ReTeS [F-43m, No. 216] by r2SCAN => formation energy -0.45 eV/atom
TlTaBr₆ [C2/c, No. 15] by r²SCAN+rVV10 => formation energy -1.05 eV/atom
Si3As2I3 [P312] by HSE06+D3 => formation energy -0.21 eV/atom
TaMo₂SbS₆ [C2/m, No. 12] by optB86b-vdW => formation energy -0.91 eV/atom
Sc₂BiO₄Cl [P4/mmm, No. 123] by MS2 (remark: doubtful: it includes the strain energy of another functional's geometry) => formation energy -2.53 eV/atom
LaMoSbO₆ [P-42₁m, No. 113] by r2SCAN => formation energy -2.43 eV/atom
Ti₂O₃F₂ [Cmmm, No. 65] by r²SCAN+rVV10 => formation energy -3.48 eV/atom
vysotskite (palladium sulfide) [P4₂/m, No. 84] by r²SCAN+rVV10 => formation energy -0.47 eV/atom; vs observed: formation enthalpy -75 kJ/mol
RhPtAl₂ [P4/mmm, No. 123] by PET-OMat-S (machine-learned potential) => formation energy -1.00 eV/atom
ordered Si₀.₅Sn₀.₅ [Imm2, No. 44] by WC => formation energy 0.20 eV/atom
V₂Si₂O₇ [C2/m, No. 12] by PBE => formation energy -2.42 eV/atom
LaRh₆Ge₄ [P-6m2, No. 187] by r2SCAN => formation energy -0.79 eV/atom